AgLa3S7Sn (space group P63, hexagonal), absolute temperature 600 K
functional: r²SCAN
phonon thermal conductivity: 0.91 W/mK
κ_lat without phonon-isotope scattering: 0.91 W/mK
lattice thermal conductivity including grain-boundary scattering (100 nm grains): 0.77 W/mK
lattice thermal diffusivity αL: 0.54 mm²/s
volumetric heat capacity at constant volume: 1.69 MJ/(m³ K)
heat-capacity-weighted anharmonic phonon linewidth as a percentage of frequency: 4.8

Co81Hf10Zr9 metallic glass
functional: r²SCAN
remark: a learned potential made the glass
material density: 9.540 g/cm^3
mean coordination number ⟨r⟩: 12.5
mean bond distance: 2.629 Å
ΔEf: -0.0427 eV per atom

MoReS3Te (space group P3m1, trigonal), P = 6 GPa
functional: rVV10
electronic density of states near the Fermi level (within about 0.2 eV): 0.361 states/eV per atom

cubic BH4Rb (space group F-43m, cubic)
functional: r²SCAN
electron DOS mass mde: 1.6 mₑ
effective density of states for electrons at T = 300 K: 5.2e+19 cm⁻³
energy offset of the second conduction band from the first: 2.19 eV
effective hole mass: 5.0 mₑ
mh* (DOS): 11 mₑ
NV (300 K): 8.6e+20 cm⁻³

CoGaLa3 (space group C2/m, monoclinic)
functional: r²SCAN
interband part of Im ε(ω) at a photon energy of 0.5 eV: 77
interband part of Im ε(ω) at a photon energy of 0.75 eV: 53
interband part of Im ε(ω) at a photon energy of 1 eV: 36
interband part of Im ε(ω) at a photon energy of 1.25 eV: 32
interband part of Im ε(ω) at a photon energy of 1.5 eV: 29
interband part of Im ε(ω) at a photon energy of 2 eV: 23

CrLa4OSe6 (space group Pmn21, orthorhombic)
functional: r²SCAN
ΔE to next VB (same spin): 0.05 eV

Al9Mg2Sr3 (space group Immm, orthorhombic)
functional: r²SCAN
remark: metallic, and in good metals electrons carry most of the heat
B/G ratio: 1.47
longitudinal wave velocity: 5.85 km s⁻¹
transverse wave speed cT: 3.49 km s⁻¹
Debye velocity: 3.87 km s⁻¹
T_Debye: 406 K
minimum lattice thermal conductivity κ_min: 0.89 W/mK

AuCu4La (space group F-43m, cubic)
functional: r²SCAN
interband part of Im ε(ω) at a photon energy of 3 eV: 13
interband part of Im ε(ω) at a photon energy of 5 eV: 9.1